{"compound": "GdMnRuSi2", "space_group": "I-4m2, #119", "system": "at the lattice parameters of GdMnRuGe2", "method": "DFT-PBEsol", "D(E) averaged from about 0.2 eV below to about 0.2 eV above E_F [states/eV per atom]": 0.369, "spin polarization ratio near the Fermi energy [%]": -24.95, "maximum atom-resolved spin moment [μ_B]": 6.824}
{"compound": "Ta3TiC4 (11-20)", "space_group": "R-3m, #166", "system": "film thickness 6.2 Å", "method": "DFT-PBEsol", "D(E) averaged from about 0.2 eV below to about 0.2 eV above E_F [states/eV per atom]": 0.439}
{"compound": "Ba2SrMg", "space_group": "F-43m, #216", "method": "rMS-RPBEl", "remark": "doubtful", "D(E) averaged from about 0.2 eV below to about 0.2 eV above E_F [states/eV per atom]": 1.046, "average v_F [10⁵ m/s]": 2.776}
{"compound": "ScIrCu", "space_group": "Cmcm, #63", "method": "r²SCAN+D3(BJ)-ATM", "D(E) averaged from about 0.2 eV below to about 0.2 eV above E_F [states/eV per atom]": 0.480}